First-principles data

[r2SCAN] F₇GdZr in P2₁, inner-shell 1s electrons of F atoms, reference: LiF, in space group 225: XPS binding energy shift = -0.14 eV, initial-state term of the binding energy shift ΔEB = 0.68 eV, core-level shift due to final-state effects = -0.82 eV
[r2SCAN] Ag₇F₁₂Ni in R-3, inner-shell 1s electrons of F atoms, reference: LiF, in space group 225: XPS binding energy shift = 0.29 eV, initial-state term of the binding energy shift ΔEB = 3.38 eV, core-level shift due to final-state effects = -3.08 eV